First-principles data

Q: What does HSE06 give for the (0001) surface of Sr3ZnTa2O9 (space group P-3m1) (ending in half a plane of Zn over Sr, from the bulk band edges)?
A: The E_vac − E_VBM is 5.61 eV.

Task: estimate the r2SCAN result for a Pr4NS3Cl3(21-30) slab (space group P63mc) (top layer Cl (out of SCl), then SCl (out of PrNSCl), a half layer of Pr, a half layer of Pr, SCl, a half layer of Pr, PrN (out of PrNSCl), S (out of SCl) and SCl, from the bulk band edges) (remark: 4f levels left out).
Answer: E_vac − E_VBM 6.05 eV

Q: What does r2SCAN give for the (010) surface of ZnMoO4 (space group P2/c)?
A: The E_vac − E_VBM is 7.42 eV.

Task: estimate the HSE06 result for a Hg2CdS3(110) slab (space group Cmc21) (top layer Hg2S2, then HgCdS2, from the bulk band edges).
Answer: E_vac − E_VBM 5.63 eV

Task: estimate the r2SCAN+rVV10 result for a MgBe4Se5(120) slab (space group I-4).
Answer: E_vac − E_VBM 6.26 eV

Task: estimate the HSE12 result for a nanosheet of Si2Te2I (space group P-1) (2 monolayers).
Answer: E_vac − E_VBM 5.51 eV

Q: What does HSE06 give for a KCl2(010) slab (space group C2/m) (10.8 Å thin film)?
A: The E_vac − E_VBM is 6.47 eV.

Task: estimate the HSE06 result for a SrGaAlTe4(100) slab (space group P4/nbm) (top layer 2 Te, then SrGaAl, from the bulk band edges).
Answer: E_vac − E_VBM 5.86 eV

Q: What does PBEsol+D3 give for a nanosheet of BiIn2SbTe6 (space group Pm) (layer number N = 1) (remark: doubtful)?
A: The E_vac − E_VBM is 4.84 eV.

Q: What does r2SCAN give for a Pb2UTeO8(100) slab (space group P21/c) (top layer a half layer of Pb, then 2 O, from the bulk band edges)?
A: The E_vac − E_VBM is 5.36 eV.

Q: What does r2SCAN give for Cd at the In position (site 3 of 6) in a sheet of In6Ga2TeSe7 (1-in-12 replacement)?
A: The E_vac − E_VBM is 5.92 eV.

Task: estimate the HSE06 result for an InGa2Cl7(001) slab (space group Pna21) (top layer Cl, then Cl, from the bulk band edges).
Answer: E_vac − E_VBM 7.88 eV